Calculated properties

- NbHfN2 (P6_3/mmc, no. 194): DFT-PBEsol net magnetic moment μ 0.00 μB/atom
- Cs2LiSbS4 (Fddd): DFT-PBE volumetric mass density 3.12 g cm⁻³, cohesive energy of the solid 3.14 eV atom⁻¹
- FeAl3Co4 (P4/mmm, no. 123): rev-vdW-DF2 net magnetic moment μ 0.66 μB/atom
- Cs3As (Im-3, no. 204): r2SCAN+rVV10 volumetric mass density 2.75 g cm⁻³, formation energy with respect to competing phases 216 meV per atom, cohesive energy of the solid 1.60 eV atom⁻¹, electronic DOS g(EF) 0.52 per eV per atom
- Li2TaNbO6 (R3): HSEsol theoretical energy band gap 4.90 eV
- MgBaP2Se6 (P312, no. 149): PBE+D3 theoretical minimum direct band gap 2.03 eV
- Rh3Ag (P4/mmm): DFT-PBE wavenumber of the lowest-lying optical phonon at the Brillouin zone centre (negative if imaginary) 95.59 cm-1
- ZrTaGe2 (R-3m): DFT (r2SCAN) formation energy from the elements -0.42 eV atom⁻¹
- TaWMoIr (F-43m): DFT-PBEsol (remark: without LO-TO splitting) ω_max(Γ) 215 cm-1
- Rb2ClF (P4/mmm): PBEsol+D3 theoretical energy band gap 4.81 eV
- Ga22Pt4Rh7Li11 (C2/m, no. 12): DFT (r2SCAN) formation energy from the elements -0.60 eV atom⁻¹
- BeK2SiSe4 (I-42m, no. 121): DFT (r2SCAN) theoretical minimum direct band gap 3.19 eV